Within rev-vdW-DF2, Hf4SbTe3 [P-6m2] is found to have a mean atomic volume of 23.4 Å3/atom.
Cd2SSe [P-4m2, no. 115] was studied in PET-OMat-S (machine-learned potential), where its isotropic average of the lattice thermal conductivity tensor at 300 K equals 11.45 W/m·K, its 300 K lattice thermal conductivity (LTC) transverse to the c axis equals 11.63 W/m·K, its lattice thermal conductivity parallel to c (300 K) equals 11.08 W/m·K and its mean κ_lat of the monoisotopic crystal at T = 300 K equals 11.81 W/m·K.